Calculated properties

* SnPtS3Se [Cm]: r²SCAN+D3(BJ) formation energy -0.54 eV per atom
* KYSiS4 [P21]: PBEsol, at the ground state's structure estimated depth of Ce³⁺'s 5d level below the conduction band 0.61 eV
* diamond-cubic Ge, substitutional Si next to substitutional Bi: HSE06 net spin moment (charge +1) 0 μB
* BaInSi [Imma]: r2SCAN colour CIELAB (L*) 70, colour CIELAB (a*) 0.00, colour CIELAB (b*) -1, colour CIELAB (C*) 1
* Ac3Ni2MnO9 [P-3m1]: r²SCAN+U quadrupole coupling size (Mn) 0.798 MHz, highest NQR line (Mn) 0.239 MHz
* I41md NbP(101) on F-43m VFeSb(110): r²SCAN+rVV10 shortest distance across 2.17 Å, interface dipole 0.40 eV
* amorphous Ti61Ge22Nb17 oxide: r²SCAN+rVV10 (remark: a learned potential made the glass) harmonic heat capacity (500 K) 0.710 J/(g K), harmonic heat capacity (600 K) 0.738 J/(g K)
* Cd4Hg3S5Se2 [Cm], Sb dopant on a Se site (next to 3 Cd and 1 Hg), substitution level 1/6: HSE06 calculated gap between filled and empty levels 0.000 eV
* Na4LiFeF8 [Cmmm]: r²SCAN+U hole mass (along c) 5.4 m_e, hole mass (along a) 18 m_e
* C12H17FN2O3 [P-1]: r²SCAN+rVV10 electron effective mass 2.50 electron masses
* SrCuNpS3 [Cmcm]: r2SCAN energy above hull 2 meV/atom, cohesive energy 4.97 eV/atom, density 5.88 g/cm³, formation energy with spin-orbit coupling -1.752 eV/atom
* zircon-type HfSiO4, Y dopant on a Hf site next to a La dopant on a Hf site: HSE06 net spin moment (charge 0) 2 μB, net spin moment (charge -1) 1 μB, net spin moment (charge -2) 0 μB
* anhydrous copper nitroprusside (FeCuC5N6O), +2.4% equibiaxial strain in (001), other strain components zero: HSE06 (remark: without LO-TO splitting) highest zone-center phonon 2299 cm⁻¹
* MgGaAlTe4 [I-4]: HSE06 + SOC undoped Seebeck coefficient (900 K) -361 μV/K
* ordered In0.25Ga0.75P0.75Sb0.25 [Pm], shear strain of +4.5% between the [010] and [100] directions: MACE-MPA-0 (machine-learned potential) lowest optical phonon at the zone centre (negative if imaginary) 49.90 cm⁻¹
* NaCuPdF6 [P4_2nm]: r²SCAN+U nearest neighbours (Cu–F) 1.90 Å, nearest neighbours (Pd–F) 1.93 Å, nearest neighbours (Na–F) 2.12 Å